Computed values

According to r2SCAN, GeV4Se4S4 (No. 216) has a cell volume (52 atoms) of 1045 Å³ and a volume per atom of 20.10 Å³.
At the r²SCAN+rVV10 level, Y4Ru3Cl2 (No. 139) shows a unit cell volume of 373.3 Å³, a number of formula units Z of 2 and a volume per atom of 20.74 Å³.